| crystal | space group | functional | remark | total spin moment [μB/formula unit] |
|---|---|---|---|---|
| hexagonal Tm5Si3C | P63/mcm | r2SCAN | 4f moments left out | 0.00 |
| hexagonal VNa2Ge3O9 | P63/m | PBE+U | - | 0.00 |
| tetragonal TiK2FCl4 | P4/mmm | r2SCAN | other calculations of this phase find no net moment | 1.00 |
| tetragonal MnPd2Hf | I4/mmm | PBEsol | other calculations of this phase find no net moment | 3.45 |
| cubic Ni2Co4Mo6B | Fd-3m | PBE | - | 0.00 |
| monoclinic V6Sc9C14 | C2/m | r2SCAN | - | 0.00 |
| monoclinic AlCuSi2TeSe5 | P2 | r2SCAN+rVV10 | - | 0.00 |
| trigonal WMg3P4 | P-3 | r2SCAN+rVV10 | - | 0.00 |
| monoclinic BiRb2Cl3F2 | Pm | r2SCAN+rVV10 | - | 0.00 |
| orthorhombic Y2SiSe | Cmcm | r2SCAN | - | 0.00 |
| tetragonal Ga2AgAs | P4/mmm | r2SCAN+rVV10 | - | 0.00 |
| PbVP2O8 | C2/c | r2SCAN | another spin order may be lower | 1.00 |
| hexagonal Fe6PtCo | P-6m2 | HSEsol | not the ground state | 20.54 |
| tetragonal Fe2O5As | I41md | r2SCAN | - | 0.00 |
| V2Ru3Sb4 | P63/mmc | PBE | another spin order may be lower | 3.71 |
| tetragonal AlCs2H5 | P4/mmm | r2SCAN | - | 0.00 |